First-principles data

Compound, Space group, Theory, Remark, Result
Hf3N6Sc2, C2/m, r2SCAN meta-GGA, -, cell volume V 275.9 Å³; number of formula units Z 2
La2NiO6Pd, P2_1/c, r2SCAN meta-GGA, -, volume of the unit cell 244.6 Å³; number of atoms in the cell 20
Al2Mn2Th, I4/mmm, r2SCAN meta-GGA, -, cell volume V 199.0 Å³; number of formula units Z 2
CdGeK2O4, I-4, vdW-DF-C09, -, unit cell volume (Z = 2) 260.1 Å³; volume per atom 16.26 Å³
In2S8Zn5, I-4m2, GGA-PBEsol, -, unit-cell volume (30 atoms) 633.0 Å³
C7Zr, P-43m, r2SCAN meta-GGA, -, unit-cell volume 65.36 Å³; number of atoms in the cell 8; volume per atom 8.170 Å³
AlO4Ta, Cmc2_1, GGA-PBEsol, -, unit cell volume (Z = 4) 284.8 Å³
HgRu2P, Cmcm, r2SCAN meta-GGA, -, conventional cell volume 249.9 Å³; number of formula units Z 4
Ni3O6S, R3, MACE-MPA-0 (machine-learned potential), not the ground state, unit cell volume (hexagonal axes) 281.4 Å³; number of atoms in the cell 30; volume per atom 9.381 Å³
defect chalcopyrite Al2CdSe4, -, HSE06 hybrid DFT, -, volume of the conventional unit cell (14 atoms) 366.9 Å³
Mo2V, P-3m1, optB88-vdW, -, unit cell volume 45.09 Å³; number of formula units Z 1
Al3Cu2, P-3m1, GGA-PBE, -, unit cell volume 74.76 Å³; number of formula units Z 1; volume per atom 14.95 Å³
CsPtSb, P6_3/mmc, GGA-PBE, -, unit cell volume (Z = 2) 214.6 Å³; volume per atom 35.77 Å³
CoMoTa2, Fm-3m, MACE-MPA-0 (machine-learned potential), -, unit cell volume (Z = 4) 248.6 Å³
Be2OTe, Cm, GGA-PBEsol, -, unit cell volume (24 atoms) 391.9 Å³
GaAl3P3Bi, R3m, TPSS, -, "conventional cell volume (hexagonal axes, 24 atoms) 556.8 Å³; volume per atom 23.20 Å³"
AsGe2Sb3Zn2, C2, MACE-MPA-0 (machine-learned potential), -, cell volume 444.9 Å³; number of formula units Z 2
SrPbSe2, R-3m, GGA-PBEsol, -, "conventional cell volume (hexagonal axes, 12 atoms) 352.2 Å³"
wurtzite AsGa, P6_3mc, PET-OMAD-S (machine-learned potential), -, cell volume 90.86 Å³; number of atoms in the cell 4; volume per atom 22.72 Å³
BaCuO2, P3_121, r²SCAN+U, -, unit cell volume (Z = 3) 198.0 Å³; volume per atom 16.50 Å³
CoSi3Th2, P6/mmm, r2SCAN meta-GGA, -, unit cell volume 237.1 Å³; number of formula units Z 2
As2FeNiRb, I-4m2, GGA-PBE, -, unit-cell volume (Z = 2) 211.0 Å³; volume per atom 21.10 Å³
IrO6Sr2Zr, C2/m, MACE-MPA-0 (machine-learned potential), -, conventional cell volume (Z = 2) 270.1 Å³; volume per atom 13.50 Å³
BaO7S2, P2/c, r2SCAN meta-GGA, -, conventional cell volume 324.2 Å³; number of atoms in the cell 20; volume per atom 16.21 Å³
α-Cr2O3, -, r2SCAN meta-GGA, -, "volume of the unit cell (hexagonal axes, Z = 6) 288.9 Å³"
B3C2Os2Re2Sc, P6_3/mmc, r2SCAN meta-GGA, -, unit-cell volume (Z = 2) 210.4 Å³
BaCr4InO7, F-43m, r2SCAN meta-GGA, -, unit cell volume 695.3 Å³; number of atoms in the cell 52
MgO2Zn, P4/mmm, MACE-MPA-0 (machine-learned potential), -, volume of the unit cell 39.77 Å³; number of formula units Z 1
Co3Rh2Ru2, R3m, r2SCAN meta-GGA, -, "unit cell volume (hexagonal axes, Z = 3) 267.2 Å³; volume per atom 12.72 Å³"
I2Mg2Te, R-3m, r²SCAN+rVV10, -, "volume of the conventional unit cell (hexagonal axes, 15 atoms) 464.7 Å³"
Al2Co6Hf3In, Immm, GGA-PBEsol, -, conventional cell volume 328.9 Å³; number of atoms in the cell 24
wurtzite AlSb, P6_3mc, TM, -, cell volume 115.9 Å³; number of formula units Z 2